DFT results

diffusion Monte Carlo on cohesion (with LDA's fixed nodes) predicts that monoclinic Y(OH)$_{2}$Cl (P2$_{1}$/m) has a DMC cohesive energy of 5.00 eV atom⁻¹.

diffusion Monte Carlo on cohesion (with LDA's fixed nodes) predicts that sulfohalite (Na$_{6}$(SO$_{4}$)$_{2}$ClF) has a DMC cohesive energy of 4.12 eV atom⁻¹.

diffusion Monte Carlo on cohesion (with LDA's fixed nodes) gives hexagonal CaTe (P6$_{3}$/mmc) a DMC cohesive energy of 4.08 eV atom⁻¹. When CaTe (Fm-3m) is measured, the cohesive energy is 662 kJ/mol (heats of formation).

diffusion Monte Carlo on cohesion (with LDA's fixed nodes) predicts that cubic Be$_{3}$N$_{2}$ (Ia$\bar{3}$) has a DMC cohesive energy of 5.19 eV atom⁻¹.